First-principles data

* triclinic Mg2V2O7, biaxially strained by -1% in the (010) plane: r2SCAN meta-GGA lowest optical phonon at the zone centre (negative if imaginary) 71.00 cm⁻¹, mean electronic relative permittivity 3.785, long-wavelength refractive index (mean over directions) 1.946
* V8CrRe in C2/m, no. 12: DFT (PBEsol) lowest optical phonon at the zone centre (negative if imaginary) 149.2 cm⁻¹
* Zn4SSeTe2 in P-4m2: Stillinger-Weber (force field) lowest optical phonon at the zone centre (negative if imaginary) 66.22 cm⁻¹
* CdGa2O4 in P-42m: r2SCAN meta-GGA lowest optical phonon at the zone centre (negative if imaginary) 86.85 cm⁻¹, mean lattice thermal conductivity at 300 K 13.11 W/(m K), lattice thermal conductivity across the c axis at 300 K 15.74 W/(m K), lattice thermal conductivity along the c axis at 300 K 7.840 W/(m K), mean lattice thermal conductivity at 300 K with a single isotope of each element 13.37 W/(m K)
* CsK2F3 in P-3m1, no. 164: HSE06 hybrid DFT lowest optical phonon at the zone centre (negative if imaginary) 57.46 cm⁻¹
* Zr2N2S in I4/mmm, no. 139: PET-OMAD-S (machine-learned potential) lowest optical phonon at the zone centre (negative if imaginary) 43.49 cm⁻¹
* ScInSe2 in P63/mmc, +2% biaxial strain in the (0001) plane, other dimensions held: r2SCAN meta-GGA lowest optical phonon at the zone centre (negative if imaginary) 32.18 cm⁻¹
* Cr4Fe in C2/m, no. 12: MEAM (force field) lowest optical phonon at the zone centre (negative if imaginary) 135.3 cm⁻¹
* SbSO in I4/mmm, no. 139, under uniaxial strain of -1% in the [110] direction: DFT (PBEsol) lowest optical phonon at the zone centre (negative if imaginary) 14.57 cm⁻¹
* La2Ag2Al in Immm, no. 71: DFT-LDA lowest optical phonon at the zone centre (negative if imaginary) 60.35 cm⁻¹
* ZrV4W in F-43m, no. 216, at p = 3 GPa: r2SCAN meta-GGA lowest optical phonon at the zone centre (negative if imaginary) 153.8 cm⁻¹
* ordered In0.5Al0.5P0.5As0.5 in Pmm2, no. 25, under uniaxial strain of +1.5% in the [001] direction, other dimensions fixed: DFT (PBEsol) lowest optical phonon at the zone centre (negative if imaginary) 46.72 cm⁻¹
* 2H-SnS2 in P-3m1, no. 164, sheared by +1.5% between the [0001] and [11-20] axes: DFT-LDA (remark: doubtful: it relaxed to a cell whose proportions differ from the given one's by over 8%) lowest optical phonon at the zone centre (negative if imaginary) 205.4 cm⁻¹
* beta1-Cu3Al, under uniaxial strain of -1% in the [001] direction: DFT-LDA lowest optical phonon at the zone centre (negative if imaginary) 165.7 cm⁻¹
* Sr4PtAu in P4/mmm, no. 123: MACE-MPA-0 (machine-learned potential) lowest optical phonon at the zone centre (negative if imaginary) 40.52 cm⁻¹
* SiGe2 in Pnnm, no. 58: DFT (PBEsol) lowest optical phonon at the zone centre (negative if imaginary) 55.68 cm⁻¹